PET-OMat-S (machine-learned potential) gives orthorhombic perovskite SrZrO3 (Pnma) a volume of the conventional unit cell of 283.1 Å³ and a number of formula units Z of 4.
DFT-r2SCAN gives Co2RhAl3 (Cmmm) a volume of the conventional unit cell (Z = 2) of 143.6 Å³.
r2SCANh predicts that ZrCl3 (P63/mcm) has a volume of the conventional unit cell (8 atoms) of 227.8 Å³.
DFT-PBE gives HfTiO4 (I-4m2) a volume of the conventional unit cell of 155.2 Å³, a number of atoms in the cell of 12 and a volume per atom of 12.93 Å³.
DFT-PBE predicts that ZrPd2NiGe4 (Pm) has a volume of the conventional unit cell of 137.5 Å³ and a number of atoms in the cell of 8.
PBEsol+D3(BJ) gives CsHg2AlTe4 (I222) (remark: doubtful: it relaxed to a cell whose proportions differ from the given one's by over 8%) a volume of the conventional unit cell of 533.7 Å³ and a number of formula units Z of 2.
vdW-DF2 gives B2 TlCl a volume of the conventional unit cell of 63.10 Å³ and a number of formula units Z of 1.
r2SCAN+D3(BJ) predicts that Na2ZrCl6 (R-3) has a volume of the conventional unit cell (hexagonal axes) of 690.9 Å³ and a number of atoms in the cell of 27.
PET-MAD-S 1.6+D3(BJ) (machine-learned potential) predicts that palladinite (PdO) has a volume of the conventional unit cell of 49.42 Å³ and a number of formula units Z of 2.
vdW-DF gives Na5H4F (R-3m) a volume of the conventional unit cell (hexagonal axes) of 426.3 Å³ and a number of formula units Z of 3.
DFT-PBEsol gives 6H-ZnS (P63mc) a volume of the conventional unit cell (12 atoms) of 230.6 Å³.
DFT-HSE06 predicts that Ba4As9P3 (P1) has a volume of the conventional unit cell of 447.7 Å³, a number of formula units Z of 1 and a volume per atom of 27.98 Å³.
r2SCAN+rVV10 gives ScAl(OH)6 (Pc) a volume of the conventional unit cell (Z = 4) of 468.7 Å³.
DFT-r2SCAN gives Li2MoO4 (C2) a volume of the conventional unit cell (28 atoms) of 378.0 Å³.
r2SCANh gives CsAg3Se2 (C2/m) a volume of the conventional unit cell (Z = 4) of 636.2 Å³.
AM05 predicts that CsMgAuTe2 (Cmme) has a volume of the conventional unit cell (20 atoms) of 720.4 Å³ and a volume per atom of 36.02 Å³.
DFT-PBEsol predicts that Pt2Au (Immm) has a volume of the conventional unit cell of 93.93 Å³ and a number of atoms in the cell of 6.
DFT-PBEsol gives Ba3ZrRu2O9 (P63/mmc) a volume of the conventional unit cell (Z = 2) of 409.1 Å³.
DFT-r2SCAN gives NaBa2SrCdAsS3 (R3m) a volume of the conventional unit cell (hexagonal axes, Z = 3) of 773.8 Å³.
DFT-PBEsol gives FeCu4Al5 (P4/mmm) a volume of the conventional unit cell (Z = 1) of 125.5 Å³ and a volume per atom of 12.55 Å³.
PBE+U predicts that Cs4K2Co2O5 (C2/m) has a volume of the conventional unit cell (26 atoms) of 621.7 Å³.
PET-OMat-S (machine-learned potential) gives PbSi3C2Ge2 (Amm2) a volume of the conventional unit cell (Z = 2) of 286.5 Å³.
DFT-r2SCAN predicts that Cs2NiO3 (Cmcm) has a volume of the conventional unit cell of 531.8 Å³ and a number of atoms in the cell of 24.
HISS predicts that PtSn (P213) has a volume of the conventional unit cell (Z = 4) of 154.9 Å³.
r2SCANh gives KCd2InTe2Se2 (Fmm2) a volume of the conventional unit cell of 1083 Å³ and a number of formula units Z of 4.
optB88-vdW gives Sc3SbIn2F14 (Imm2) a volume of the conventional unit cell of 614.0 Å³ and a number of atoms in the cell of 40.
DFT-r2SCAN gives VRu4Ge3 (I4/mmm) a volume of the conventional unit cell (16 atoms) of 216.5 Å³ and a volume per atom of 13.53 Å³.
DFT-r2SCAN gives Zr2Pd3Pt4 (C2/m) a volume of the conventional unit cell (18 atoms) of 291.1 Å³.
r2SCAN+rVV10 gives Cs2PoCl6 (Fm-3m) a volume of the conventional unit cell of 1144 Å³ and a number of formula units Z of 4.
PET-MAD-S 1.6 (machine-learned potential) gives TiPtSi (F-43m) a volume of the conventional unit cell (12 atoms) of 201.9 Å³.
DFT-r2SCAN gives HfZrCO (R3m) a volume of the conventional unit cell (hexagonal axes) of 150.9 Å³ and a number of atoms in the cell of 12.
DFT-r2SCAN gives Ti2LiSn (Cmmm) a volume of the conventional unit cell of 138.9 Å³ and a number of formula units Z of 2.